Simulation summary

vdW-DF run on hafnium diantimonide in P4/nmm finished: unit cell volume (Z = 2) = 156.3 Å³
revTPSS run on kotulskite (palladium monotelluride) in P6₃/mmc finished: unit cell volume (4 atoms) = 84.36 Å³
DFT-r2SCAN run on K₂RbPS₄ in I4̄2m finished: unit cell volume = 500.8 Å³, number of formula units Z = 2
DFT-r2SCAN run on TaIr₂Ga in P4/mmm finished: unit cell volume = 59.17 Å³, number of atoms in the cell = 4, volume per atom = 14.79 Å³
r2SCAN+rVV10 run on Mg₃Si₂Se₆ in P3̄1c finished: unit cell volume = 498.7 Å³, number of atoms in the cell = 22, volume per atom = 22.67 Å³
r2SCAN+D3(BJ)-ATM run on MgBeSe₂ in I4̄2d finished: unit cell volume (Z = 4) = 336.9 Å³
DFT-r2SCAN run on Li₅NCl₂ in Immm finished: unit cell volume (16 atoms) = 242.7 Å³
DFT-PBEsol run on Sc₄RhPd₃ in P4/mmm finished: unit cell volume = 136.9 Å³, number of formula units Z = 1, volume per atom = 17.11 Å³
DFT-r2SCAN run on CaPb2MgO6 in Pmn21 finished: unit cell volume (Z = 2) = 257.4 Å³
WC run on GaAlP₂ in Pmc2₁ finished: unit cell volume = 165.2 Å³, number of formula units Z = 2
DFT (LDA) run on CuAu in Pmma finished: unit cell volume (Z = 2) = 55.82 Å³
r2SCAN+SOC run on SrCaTe₆ in P4̄ finished: unit cell volume (8 atoms) = 261.3 Å³
DFT-HSE06 run on Na₂B₇C₂N₄H₃ in Pm finished: unit cell volume (Z = 1) = 176.9 Å³
DFT-PBEsol run on GeSe2 in P3121 finished: unit cell volume = 234.7 Å³, number of formula units Z = 3
DFT (LDA) run on InSe₃ in P1 finished: unit cell volume = 215.6 Å³, number of formula units Z = 2
DFT-r2SCAN run on Ca4Pd3Pt3Be2 in R-3m finished: unit cell volume (hexagonal axes) = 625.0 Å³, number of formula units Z = 3
DFT-r2SCAN run on strontium peroxide in C2/c finished: unit cell volume (Z = 4) = 179.9 Å³
BLYP run on titanium monosulfide in I4₁md finished: unit cell volume = 127.0 Å³, number of atoms in the cell = 8
DFT-r2SCAN run on YRh₂Zn₃ in Cmcm finished: unit cell volume = 405.6 Å³, number of formula units Z = 4, volume per atom = 16.90 Å³
DFT-HSE06 run on CaHf₄N₆ in Cmcm finished: unit cell volume = 557.0 Å³, number of atoms in the cell = 44
DFT-PBEsol run on TaNbO5 in Cm finished: unit cell volume = 193.7 Å³, number of atoms in the cell = 14, volume per atom = 13.83 Å³
DFT-PBEsol run on Mg2PbZn3Te6 in P3m1 finished: unit cell volume = 385.9 Å³, number of atoms in the cell = 12, volume per atom = 32.16 Å³
GAM run on Ba₂Cu₂Cd₂O₅ in C2/m finished: unit cell volume (22 atoms) = 368.9 Å³
TPSS run on AlBN₂ in R3m finished: unit cell volume (hexagonal axes, 12 atoms) = 99.54 Å³